formula & space group & measured & functional & result \\
\hline
Ruddlesden-Popper dibarium stannate & - & Ba2SnO4 (I4/mmm): density 6.4 g/cm³ (nanostructure, experimental, nanocrystalline powder, hydrostatic in toluene) & DFT (r2SCAN) & crystallographic density D$_{x}$ 6.60 g/cm³; energy relative to the most stable decomposition products -30 meV atom⁻¹; cohesive energy 5.28 eV per atom \\
intermetallic Ca$_{5}$YPt$_{2}$ & P$\bar{1}$ & - & DFT (r2SCAN) & crystallographic density D$_{x}$ 4.57 g/cm³; energy relative to the most stable decomposition products 20 meV atom⁻¹; cohesive energy 3.89 eV per atom; DOS(E$_{F}$) 0.62 per eV per atom \\
C1 Si2 Tb2 W2 & C2/m & - & DFT (r2SCAN) & crystallographic density D$_{x}$ 9.08 g/cm³; energy relative to the most stable decomposition products 283 meV atom⁻¹; DOS(E$_{F}$) 0.43 per eV per atom \\
Co2 Li2 O11 P3 & P1 & - & DFT (r2SCAN) & crystallographic density D$_{x}$ 3.01 g/cm³; energy relative to the most stable decomposition products 29 meV atom⁻¹; cohesive energy 5.13 eV per atom \\
rock salt lutetium monotelluride & Fm$\bar{3}$m & - & DFT (r2SCAN) & crystallographic density D$_{x}$ 9.21 g/cm³; cohesive energy 4.53 eV per atom; DOS(E$_{F}$) 0.54 per eV per atom \\
rubidium manganese telluride RbMnTe$_{2}$ & I$\bar{4}$m2 & - & r2SCAN+rVV10 & crystallographic density D$_{x}$ 4.76 g/cm³; energy relative to the most stable decomposition products 138 meV atom⁻¹; cohesive energy 3.06 eV per atom; DOS(E$_{F}$) 0.38 per eV per atom \\
Be3BN3 & P63/mmc & - & DFT (r2SCAN) & crystallographic density D$_{x}$ 2.48 g/cm³; energy relative to the most stable decomposition products 178 meV atom⁻¹; cohesive energy 5.65 eV per atom \\
barium platinum silicide BaPt$_{5}$Si & P4/mmm & - & DFT-PBEsol & crystallographic density D$_{x}$ 15.50 g/cm³; DOS(E$_{F}$) 0.48 per eV per atom \\
Cu2SiTe2S & Cc & - & r2SCAN+rVV10 & crystallographic density D$_{x}$ 5.46 g/cm³; energy relative to the most stable decomposition products 97 meV atom⁻¹; cohesive energy 3.70 eV per atom \\
calcium copper germanide CaCu$_{2}$Ge$_{2}$ & I4/mmm & - & DFT (r2SCAN) & crystallographic density D$_{x}$ 6.02 g/cm³; cohesive energy 3.94 eV per atom; DOS(E$_{F}$) 0.296 per eV per atom \\
Ge1 Hg2 Se4 & Pc & Ge1 Hg2 Se4 (tetragonal, low-temperature modification, I-4): density 7.2 g/cm³ (calculated from X-ray cell) & r2SCAN+rVV10 & crystallographic density D$_{x}$ 7.08 g/cm³; energy relative to the most stable decomposition products -13 meV atom⁻¹; cohesive energy 2.62 eV per atom \\
PbAl(OH)2F3 & P-1 & density 5.36 g/cm³ (artroeite, single crystal, specific gravity) & r2SCAN+rVV10 & crystallographic density D$_{x}$ 5.58 g/cm³; energy relative to the most stable decomposition products -14 meV atom⁻¹; cohesive energy 4.67 eV per atom \\
La3Te4Br & Pnma & - & DFT (r2SCAN) & crystallographic density D$_{x}$ 6.00 g/cm³; energy relative to the most stable decomposition products 79 meV atom⁻¹; cohesive energy 4.65 eV per atom \\
LuTaW2B8 & P6/mmm & - & DFT (r2SCAN) & crystallographic density D$_{x}$ 12.09 g/cm³; cohesive energy 6.94 eV per atom; DOS(E$_{F}$) 0.32 per eV per atom \\
pyrite-type iridium(IV) sulfide & - & IrS2 (Pnma): density 8.43 g/cm³ (300 K), cohesive energy 4.77 eV per atom & DFT (r2SCAN) & crystallographic density D$_{x}$ 9.10 g/cm³; energy relative to the most stable decomposition products 117 meV atom⁻¹; cohesive energy 4.75 eV per atom; DOS(E$_{F}$) 0.45 per eV per atom \\
Se1 Te1 Zn2 & P$\bar{4}$m2 & - & DFT-PBEsol & crystallographic density D$_{x}$ 5.576 g/cm³; average nearest-neighbor distance ⟨d$_{NN}$⟩ 2.507 Å; mean separation ⟨d⟩ between selenium and its 4 closest neighbors 2.476 Å; mean separation ⟨d⟩ between tellurium and its 4 closest neighbors 2.600 Å \\
W6Ni16Be7 & Fm-3m & - & DFT (r2SCAN) & crystallographic density D$_{x}$ 11.35 g/cm³; energy relative to the most stable decomposition products 98 meV atom⁻¹; cohesive energy 5.29 eV per atom; DOS(E$_{F}$) 0.95 per eV per atom \\
B1 Mn1 O3 & C2/c & - & DFT (r2SCAN) & crystallographic density D$_{x}$ 4.17 g/cm³; cohesive energy 5.91 eV per atom \\
Mg3I2Cl4 & Cmce & - & r2SCAN+rVV10 & crystallographic density D$_{x}$ 3.18 g/cm³; energy relative to the most stable decomposition products 21 meV atom⁻¹; cohesive energy 3.38 eV per atom \\
lithium yttrium selenide LiYSe$_{2}$ & Cm & - & DFT (r2SCAN) & crystallographic density D$_{x}$ 4.48 g/cm³; energy relative to the most stable decomposition products 30 meV atom⁻¹; cohesive energy 4.62 eV per atom \\
sodium zirconium antimonide NaZrSb & P4/nmm & - & DFT (r2SCAN) & crystallographic density D$_{x}$ 4.73 g/cm³; energy relative to the most stable decomposition products 161 meV atom⁻¹; cohesive energy 3.65 eV per atom; DOS(E$_{F}$) 0.67 per eV per atom \\
SbCl5 & P63/mmc & - & optB86b-vdW & crystallographic density D$_{x}$ 2.67 g/cm³; energy relative to the most stable decomposition products 34 meV atom⁻¹ \\
Sr2InN & Cmcm & - & r2SCAN+rVV10 & crystallographic density D$_{x}$ 4.92 g/cm³; energy relative to the most stable decomposition products 20 meV atom⁻¹; cohesive energy 3.52 eV per atom; DOS(E$_{F}$) 0.37 per eV per atom \\
LiMoAlSi & F-43m & - & DFT (r2SCAN) & crystallographic density D$_{x}$ 4.75 g/cm³; energy relative to the most stable decomposition products 386 meV atom⁻¹; cohesive energy 3.84 eV per atom; DOS(E$_{F}$) 0.46 per eV per atom \\
Ca1 Se1 Te2 Y2 & Immm & - & r2SCAN+rVV10 & crystallographic density D$_{x}$ 5.49 g/cm³; energy relative to the most stable decomposition products 77 meV atom⁻¹; cohesive energy 4.90 eV per atom; DOS(E$_{F}$) 0.40 per eV per atom \\
intermetallic NaTl$_{6}$ & P$\bar{6}$m2 & - & DFT (r2SCAN) & crystallographic density D$_{x}$ 9.54 g/cm³; energy relative to the most stable decomposition products 63 meV atom⁻¹; cohesive energy 1.93 eV per atom; DOS(E$_{F}$) 0.49 per eV per atom \\
yttrium arsenide Y$_{2}$As & P$\bar{3}$m1 & - & DFT-PBE & crystallographic density D$_{x}$ 4.72 g/cm³; cohesive energy 4.69 eV per atom; DOS(E$_{F}$) 1.25 per eV per atom \\
Y2CF2 & R-3m & - & r2SCAN+rVV10 & crystallographic density D$_{x}$ 4.83 g/cm³; energy relative to the most stable decomposition products 90 meV atom⁻¹; cohesive energy 6.29 eV per atom \\
barium magnesium fluoride BaMg$_{2}$F$_{6}$ & P4/mmm & - & r2SCAN+rVV10 & crystallographic density D$_{x}$ 3.88 g/cm³; cohesive energy 5.20 eV per atom \\
barium manganese copper arsenide Ba$_{2}$Mn$_{2}$CuAs$_{3}$ & P6$_{3}$/mmc & - & DFT (r2SCAN) & crystallographic density D$_{x}$ 5.56 g/cm³; energy relative to the most stable decomposition products 50 meV atom⁻¹; cohesive energy 3.79 eV per atom \\
intermetallic LaWRe & Imma & - & DFT (r2SCAN) & crystallographic density D$_{x}$ 13.75 g/cm³; energy relative to the most stable decomposition products 301 meV atom⁻¹; cohesive energy 6.19 eV per atom; DOS(E$_{F}$) 0.69 per eV per atom \\
As1 S2 Sb2 & C2/m & density 5.21 g/cm³ (paakkonenite) & r2SCAN+rVV10 & crystallographic density D$_{x}$ 5.18 g/cm³; energy relative to the most stable decomposition products -9 meV atom⁻¹; cohesive energy 3.19 eV per atom \\